Calculated properties

Within r2SCAN+rVV10, the TiN(100)/YP(100) interface is found to have a work of separation (WoS) of 0.922 J/m2, a shortest interfacial contact distance of 2.85 Å and a work function difference (TiN minus YP) of -1.19 eV.
the Pd5AlTe(001) surface (P4/mmm) was studied in r2SCAN, where its surface energy γ equals 0.76 J/m2.
Ba3V4O13 (C2/c) was studied in HSE06, where its magnetic moment equals 0.00 Bohr magnetons per atom.
Within LDA, TiPt2SSe5 (P3m1) (+3% (0001) biaxial strain, out-of-plane dimension fixed) (remark: doubtful: the average over energy may be far from the value at the Fermi level itself, and can even change the other way) is found to have a mean density of states in a window of roughly ±0.2 eV centred on EF of 0.256 states/eV per atom.